Computed values

According to r²SCAN+rVV10, BPH4 (Pmma) has a net magnetic moment of 0.00 μB per formula unit.
According to DFT-HSE06, Ba2BiTaO6 (C2/m) has a net magnetic moment of 0.00 μB per formula unit.
According to DFT-r2SCAN, Ag2NiVS4 (P-42m) has a total magnetic moment of 0.00 μB per formula unit.
According to r²SCAN+rVV10, 1T-MoS2 has a total magnetic moment of 0.00 μB/formula unit.
According to r²SCAN+rVV10, YSe2S (Cmcm) has a total magnetic moment of 0.00 μB/formula unit.
At the DFT-r2SCAN level, Pt2InGa (Pmmn) shows a magnetic moment of 0.00 μB/formula unit.
At the DFT-r2SCAN level, AgCr4NiTe8 (F-43m) (remark: doubtful; another spin order may be lower) shows a magnetic moment of 10.36 μB per formula unit.
According to DFT-PBEsol, YFeAl2 (Cmcm) has a net magnetic moment of 0.73 μB per formula unit.
At the DFT-r2SCAN level, SrGaGeH (P3m1) shows a magnetic moment per formula unit of 0.00 μB.
At the DFT-PBE level, CaTiN2 (P21/c) shows a total magnetic moment of 0.00 μB per formula unit.
At the DFT-r2SCAN level, Li4Ba3Bi4 (Immm) shows a total magnetic moment of 0.00 μB per formula unit.
At the DFT-r2SCAN level, CuCo2Te4 (Fd-3m) shows a net magnetic moment of 0.00 μB per formula unit.